Computed values

Compound & Space group & Method & Result \\
\hline
KLiTe2Zn & P3m1 & LAK & unit-cell volume 152.6 Å³; number of formula units Z 1; volume per atom 30.52 Å³ \\
ClLuO & R-3m & PBE & unit-cell volume (hexagonal axes) 371.5 Å³; number of atoms in the cell 18 \\
fluorite-type PtAl2 & Fm-3m & RPBE & unit-cell volume (12 atoms) 214.5 Å³ \\
AgCa2Si & Amm2 & PBE & unit-cell volume (8 atoms) 203.7 Å³ \\
Ti4Mo2ZnGe & R3m & r2SCAN & unit-cell volume (hexagonal axes, Z = 3) 373.7 Å³; volume per atom 15.57 Å³ \\
Al2Co2Cu & I4mm & PBEsol & unit-cell volume 114.0 Å³; number of atoms in the cell 10; volume per atom 11.40 Å³ \\
Mo3O12W & Pm & vdW-DF & unit-cell volume 223.4 Å³; number of formula units Z 1 \\
Co3W & R-3m & PBEsol & unit-cell volume (hexagonal axes) 401.1 Å³; number of formula units Z 9; volume per atom 11.14 Å³ \\
A15 Nb3Si & - & MS-PBEl & unit-cell volume 131.8 Å³; number of atoms in the cell 8; volume per atom 16.47 Å³ \\
CdTe4Zn3 & P-4m2 & PBEsol & unit-cell volume (8 atoms) 235.1 Å³ \\
CF3ORb & P21/c & PBEsol & unit-cell volume (24 atoms) 379.3 Å³ \\
MgMoSe4 & C2/c & rVV10 & unit-cell volume 603.2 Å³; number of atoms in the cell 24 \\
Cd3IO6 & R-3 & r2SCAN & unit-cell volume (hexagonal axes) 848.4 Å³; number of atoms in the cell 60; volume per atom 14.14 Å³ \\
AsIn5Sb4 & I-4 & SevenNet-0+D3(BJ) (machine-learned potential) & unit-cell volume 672.5 Å³; number of atoms in the cell 20; volume per atom 33.62 Å³ \\
Co2MgO4 & Fd-3m & r2SCAN+U & unit-cell volume (Z = 8) 529.2 Å³ \\
Mg2SiO4 & Cmc21 & BLYP & unit-cell volume 260.7 Å³; number of formula units Z 4; volume per atom 9.311 Å³ \\